Simulation summary

SrCaMnTiO6 (space group P4mm)
functional: r²SCAN+U
magnetic moment per formula unit: 0.00 μB

monoclinic La2Ti2SiO9 (space group C2/m)
functional: r²SCAN
magnetic moment per formula unit: 0.00 μB

tetragonal Li4Co (space group I4/m)
functional: PBEsol
remark: another spin order may be lower
magnetic moment per formula unit: 1.26 μB

trigonal HfTi2Ru3 (space group P-3m1)
functional: r²SCAN
magnetic moment per formula unit: 0.00 μB

Pd3As5Br21 (space group P-1)
functional: r²SCAN+rVV10
magnetic moment per formula unit: 0.00 μB

rhombohedral HfSnN2 (space group R3m)
functional: HSE06
magnetic moment per formula unit: 0.00 μB

hexagonal Ta2Co3Si (space group P6_3/mmc)
functional: r²SCAN
remark: the magnetic order is undecided
magnetic moment per formula unit: 0.39 μB

SrSnAs2 (space group R-3m)
functional: r²SCAN+rVV10
magnetic moment per formula unit: 0.00 μB